Q: What does SevenNet-0 (machine-learned potential) give for Ga3AlP2Sb2 (P3m1) (on the lattice of Ga3AlAs2Sb2)?
A: The lowest zone-center optical phonon frequency (negative if imaginary) is 39.21 cm-1.

Task: estimate the r2SCAN result for B3 Fe1 Mn1 (Cmcm).
Answer: modulus of elasticity in shear 170 GPa and Young modulus 408 GPa

Task: estimate the r²SCAN + SOC result for free holes in Hf1 O4 Zn2 (C2/m).
Answer: Seebeck coefficient (1e+18 cm⁻³ doping, 900 K) 831 μV K⁻¹, Seebeck coefficient (1e+19 cm⁻³ doping, 900 K) 633 μV K⁻¹, Seebeck coefficient (1e+20 cm⁻³ doping, 900 K) 436 μV K⁻¹ and Seebeck coefficient (1e+21 cm⁻³ doping, 900 K) 253 μV K⁻¹

Task: estimate the r2SCAN result for Zr6TaNb2C2N7 (R-3m).
Answer: mean atomic volume 11.7 Å³/atom

Task: estimate the PBEsol result for neutral interstitial Li in Ge1 La2 Ni1 O6 (C2/m) (30-atom cell) (remark: not the ground state).
Answer: total magnetization of the cell 5 μB and maximum local spin moment 1.372 μB

Task: estimate the r2SCAN result for Mg3 Pd1 Pt12 (P4/mmm).
Answer: calculated band gap with SOC 0.00 eV

Task: estimate the r²SCAN with HSE06 band edges result for interstitial Sn in magnesium tin nitride (I-42d) (remark: further charges may be stable).
Answer: transition level ε(2+/+) measured from the VBM 2.07 eV and transition level ε(2+/+) measured down from the CBM 0.11 eV

Q: What does PBEsol give for Mo5 Ti3 (C2)?
A: The lowest zone-center optical phonon frequency (negative if imaginary) is 168.4 cm-1, the λ is 0.446 and the electron mean free path at room temperature is 5.667 nm.

Q: What does r²SCAN+U give for K2Mn3F8 (C2/m)?
A: The energy above hull (E_hull) is 49 meV atom⁻¹ and the crystallographic density Dx is 3.05 g cm⁻³.

Q: What does MS2 give for Cs1 Rb1 S1 (F-43m)?
A: The enthalpy of formation is -1.13 eV/atom.

Q: What does HSE06 give for Al3 B6 H4 Li1 O16 (R3m)?
A: The calculated band gap Eg is 8.81 eV.

Task: estimate the r²SCAN+rVV10 result for C3H6LiO7P (P-1).
Answer: valence-band separation Ev1 − Ev2 0.01 eV

Q: What does r2SCAN give for Al1 Cu1 Pd6 (P4/mmm)?
A: The calculated band gap Eg is 0.00 eV.

Q: What does r2SCAN give for Be2 Cu1 Ga1 Te4 (I-42m)?
A: The bulk modulus B0 is 57 GPa.

Q: What does r²SCAN+rVV10 with HSE06 band edges give for Br on Se's site in BiSe2 (C2/m) (site 4i at 0.35 0 0.39, in the growth that favours it most)?
A: The defect formation energy of the +1 charge state for EF at the valence band edge is 0.07 eV and the defect formation energy of the 0 charge state for EF at the valence band edge is 1.09 eV.

Task: estimate the r²SCAN+rVV10 result for As1 I1 Zn2 (I-42d).
Answer: shortest Zn–As distance 2.36 angstrom and shortest Zn–I distance 2.87 angstrom

Q: What does PBEsol give for S2 Te1 Y3 (P-3m1)?
A: The calculated band gap Eg is 0.00 eV.

Q: What does r²SCAN+U give for F6 Hg1 Ni2 (P-31m)?
A: The energy above hull (E_hull) is 22 meV atom⁻¹, the crystallographic density Dx is 6.17 g cm⁻³ and the spin-orbit-corrected formation energy per atom is -2.051 eV/atom.

Q: What does r2SCAN give for Ga4 Mn2 Y1 (I4/mmm)?
A: The occupation n_4p per Ga atom is 2.3 and the EF-referenced center of mass of the occupied Ga 4p partial DOS is -3.61 eV.

Q: What does HSE06 give for C11H18Cl2N4OZn (P-1)?
A: The calculated band gap Eg is 5.56 eV.

Task: estimate the r2SCAN result for HgGa4P4Se (R3m).
Answer: enthalpy of formation -0.44 eV/atom

Q: What does r2SCAN give for Cd1 Mg2 S4 Zn1 (110) (I-42m)?
A: The surface energy γ is 0.59 J m-2.

Task: estimate the r2SCAN result for a dilute Zr solute in Gd2BiO2 (I4/mmm) (remark: it replaces Gd; with a chemical potential of -2.88 eV for the replaced atom).
Answer: ΔH_sol (elemental solute reference) -2.04 eV

Q: What does HSE03 give for Mo2 V5 (I4/mmm) (at 5 GPa)?
A: The calculated band gap Eg is 0.00 eV.

Q: What does BEEF-vdW give for Al-site Cd (site 2 of 4) in Al4 In3 N8 Sc1 (P3m1) (8.33% Cd) (remark: doubtful)?
A: The total magnetization of the cell is 0.499 μB and the maximum local spin moment is 0.069 μB.

Task: estimate the r2SCAN result for Cu3 La1 O12 Ru4 (Im-3).
Answer: √⟨u²⟩ per Cartesian component for La at 0 K 0.033 angstrom, √⟨u²⟩ per Cartesian component for Cu at 0 K 0.037 angstrom, √⟨u²⟩ per Cartesian component for Ru at 0 K 0.029 angstrom and √⟨u²⟩ per Cartesian component for O at 0 K 0.055 angstrom

Q: What does r²SCAN+rVV10 give for Mn1 Sb3 (Im-3)?
A: The size of the Sb NMR quadrupolar coupling CQ is 283 MHz and the highest nuclear quadrupole resonance frequency of antimony is 78.6 MHz.

Task: estimate the r2SCAN result for O2 Zr5 (C2/c).
Answer: enthalpy of formation -1.72 eV/atom

Task: estimate the r2SCAN result for In1 Rh1 Y2 (P4/mmm).
Answer: size of the In NMR quadrupolar coupling CQ 151 MHz and highest nuclear quadrupole resonance frequency of indium 25.2 MHz

Q: What does r2SCAN give for Y5ZrRu6 (Immm)?
A: The spectral width of the indefinite-permittivity range is 0.00 eV and the mean imaginary dielectric constant ε₂ due to interband transitions at wavelengths of 800 to 2500 nm is 11.

Task: estimate the HSE06 + SOC result for free holes in As4 Be2 Si1 Sn1 (I-4).
Answer: Seebeck coefficient (1e+18 cm⁻³ doping, 600 K) 516 μV K⁻¹, Seebeck coefficient (1e+19 cm⁻³ doping, 600 K) 326 μV K⁻¹, Seebeck coefficient (1e+20 cm⁻³ doping, 600 K) 170 μV K⁻¹ and Seebeck coefficient (1e+21 cm⁻³ doping, 600 K) 68 μV K⁻¹

Task: estimate the r²SCAN+rVV10 result for Ba1 In2 Te4 (P4/nbm).
Answer: mean energy of the filled tellurium 5s states measured from the valence band edge -10.20 eV, occupation n_5p per Te atom 4.6 and mean energy of the filled tellurium 5p states measured from the valence band edge -1.57 eV